Calculated properties

crystal  space group  system  method  remark  result
amorphous Fe72B20Co8  -  -  r2SCAN meta-GGA  a learned potential made the glass  harmonic cV at 100 K 0.232 J g⁻¹ K⁻¹; harmonic cV at 150 K 0.332 J g⁻¹ K⁻¹; harmonic cV at 200 K 0.392 J g⁻¹ K⁻¹; harmonic cV at 250 K 0.430 J g⁻¹ K⁻¹; harmonic cV at 300 K 0.455 J g⁻¹ K⁻¹; harmonic cV at 400 K 0.484 J g⁻¹ K⁻¹
ordered In0.5Ga1.5O3  Cm, No. 8  temperature: 600 K  r2SCAN meta-GGA  -  median group velocity vg of the heat carriers in the direction of maximum thermal conductivity 2.1 km/s; median τ of heat-carrying phonons along the κ_max direction 1.1 ps
InAg5Ba  I-4m2, No. 119  -  r2SCAN meta-GGA  -  real permittivity ε′ at 633 nm -13; imaginary part of the relative permittivity at 633 nm 11
CuAu2Sc3  P4/mmm, No. 123  -  mBEEF  -  calculated energy band gap 0.0 eV